Simulation summary

Cs3KSnO4 (P-1)
functional: Boltzmann equation in r2SCAN
mean width of the phonons, as a share of their frequency, at 300 K by the Boltzmann equation in r2SCAN: 11.00 %